First-principles data

* RuPoBr6 in R3: r2SCAN+rVV10 total magnetic moment per formula unit 0.00 μB